Calculations on AlBa2Si3 in Imm2 with optB86b-vdW yield a unit cell volume of 310.2 Å³ and a number of formula units Z of 2.
Calculations on actinium trichloride in P63/m with r2SCAN+D4 yield a unit cell volume of 228.7 Å³ and a number of formula units Z of 2.
Calculations on Sc2Ru4GaIn in P4/mmm with PET-MAD-S 1.6 (machine-learned potential) yield a unit cell volume (8 atoms) of 124.6 Å³.
Calculations on L12 Ir3Ta with MS2 yield a unit cell volume of 58.29 Å³, a number of atoms in the cell of 4 and a volume per atom of 14.57 Å³.
Calculations on SnCdSeTe in P3m1 with DFT (LDA) yield a unit cell volume of 125.6 Å³ and a number of atoms in the cell of 4.
Calculations on Tc4LaSrSi4 in P4/mmm with DFT-r2SCAN yield a unit cell volume (Z = 1) of 186.2 Å³.
Calculations on In5N2Sb3 in Imm2 with DFT-PBEsol yield a unit cell volume of 459.4 Å³ and a number of atoms in the cell of 20.
Calculations on NbErN2 in P63/mmc with r2SCAN+rVV10 yield a unit cell volume of 94.64 Å³ and a number of formula units Z of 2.
Calculations on Zn2BaO3 in Immm with rigid-ion Morse (force field) (remark: doubtful: it relaxed to a cell whose proportions differ from the given one's by over 8%) yield a unit cell volume of 154.6 Å³ and a number of atoms in the cell of 12.
Calculations on cadmium hafnate in Cm with SevenNet-l3i5 (machine-learned potential) yield a unit cell volume (20 atoms) of 257.1 Å³.
With r2SCAN+rVV10, we obtain for GeAs2Se4 in R-3m a unit cell volume (hexagonal axes, 21 atoms) of 476.3 Å³ and a volume per atom of 22.68 Å³.
With r2SCAN+rVV10, we obtain for K2AtF in P4/nmm a unit cell volume (8 atoms) of 251.0 Å³.
With PET-MAD-S 1.6 (machine-learned potential), we obtain for Cu2Pt in C2/m a unit cell volume of 155.5 Å³ and a number of formula units Z of 4.
Calculations on GaSc2F9 in P-3m1 with DFT-r2SCAN (remark: doubtful: two programs disagree under PBEsol) yield a unit cell volume of 185.0 Å³ and a number of atoms in the cell of 12.
Calculations on ordered Mg0.125Hg0.125Cd0.75S0.5Se0.5 in Pm with DFT-r2SCAN yield a unit cell volume of 429.7 Å³, a number of atoms in the cell of 16 and a volume per atom of 26.86 Å³.
Calculations on Ca3N2 in P-3m1 with DFT-r2SCAN yield a unit cell volume (Z = 1) of 85.65 Å³.
Calculations on Sr5Pt2CuAgSb4Cl2 in P2/m with r2SCAN+rVV10 yield a unit cell volume (30 atoms) of 811.2 Å³.
Calculations on In3Se2 in R-3m with r2SCAN+rVV10 yield a unit cell volume (hexagonal axes, Z = 3) of 395.2 Å³.
With MACE-MPA-0 (machine-learned potential), we obtain for TaY3O7 in C2221 a unit cell volume (44 atoms) of 602.7 Å³.
Calculations on AuYO2 in P63/mmc with MACE-MPA-0 (machine-learned potential) yield a unit cell volume of 136.7 Å³ and a number of atoms in the cell of 8.
Calculations on Sn4AgAuNi2 in C2/m with DFT-r2SCAN yield a unit cell volume (Z = 2) of 314.2 Å³ and a volume per atom of 19.64 Å³.
Calculations on Pd2Se3S in P-1 with r2SCAN+rVV10 yield a unit cell volume of 254.5 Å³ and a number of formula units Z of 2.
Calculations on AgCs2F4 in Cmce with PBE+D3 yield a unit cell volume of 610.4 Å³, a number of atoms in the cell of 28 and a volume per atom of 21.80 Å³.
Calculations on NiZnO2 in Fd-3m with r2SCAN+U yield a unit cell volume of 604.2 Å³ and a number of formula units Z of 16.